[DFT-r2SCAN] Mn4CN in P-6m2, hexagonal: magnetic moment = 0.00 μB per formula unit
[r2SCAN+rVV10] NiGaSbS4 in P4_122, tetragonal: magnetic moment = 0.00 μB per formula unit
[DFT-r2SCAN] SrThO3 in Pnma: magnetic moment = 0.00 μB per formula unit
[DFT-PBE] LaVI5O16 in P2_1/c, monoclinic: magnetic moment = 1.00 μB per formula unit
[DFT-r2SCAN] Tm5RuIn4 in P4/mmm, tetragonal (remark: 4f moments left out): magnetic moment = 0.16 μB per formula unit
[DFT-r2SCAN] CaFe2As2 (Ca122) in I4/mmm, tetragonal: magnetic moment = 0.00 μB per formula unit
[DFT-r2SCAN] Y2Co9Ni6Cu2 in P63/mmc: magnetic moment = 17.83 μB per formula unit
[DFT-PBE] ZrPS in Immm, orthorhombic: magnetic moment = 0.00 μB per formula unit
[DFT-r2SCAN] Sr6La2Al5Ta3O24 in R-3m: magnetic moment = 0.00 μB per formula unit
[DFT-PBE] Hf2Ni3Si in P63/mmc: magnetic moment = 0.00 μB per formula unit
[HSEsol] Rb3As7 in Cm, monoclinic: magnetic moment = 0.00 μB per formula unit
[DFT-r2SCAN] Co2Ti3O8 in C2/m, monoclinic (remark: another spin order may be lower): magnetic moment = 6.00 μB per formula unit
[DFT-r2SCAN] TbAl3(BO3)4 (terbium aluminum borate) in R32, rhombohedral (remark: 4f moments left out): magnetic moment = 0.00 μB per formula unit
[r2SCAN+rVV10] CrSCl in F-43m: magnetic moment = 0.00 μB per formula unit
[DFT-r2SCAN] GeSi4C5 in I-4: magnetic moment = 0.00 μB per formula unit
[r2SCAN+U+rVV10] BaNi3Co2O10 in Cmcm, orthorhombic: magnetic moment = 0.00 μB per formula unit
[DFT-r2SCAN] Li5RuO4 in C2/m (remark: other calculations of this phase find no net moment): magnetic moment = 3.0 μB per formula unit
[DFT-PBE] Fe3Sn in P6_3/mmc, hexagonal: magnetic moment = 6.85 μB per formula unit
[r2SCAN+rVV10] KRhSe2 in R-3m: magnetic moment = 0.00 μB per formula unit
[SCAN] Fe5Rh4Ir in P4/m, tetragonal (remark: another spin order may be lower): magnetic moment = 22.00 μB per formula unit
[DFT-r2SCAN] Pr2CuSn4 in Pnma, orthorhombic (remark: 4f moments left out): magnetic moment = 0.00 μB per formula unit
[r2SCAN+rVV10] antiperovskite Ca3SnO: magnetic moment = 0.00 μB per formula unit
[DFT-PBEsol] TaFeNiAl in F-43m, cubic: magnetic moment = 1.04 μB per formula unit
[DFT-r2SCAN] KCeSe4 in P4/nbm, tetragonal: magnetic moment = 1.00 μB per formula unit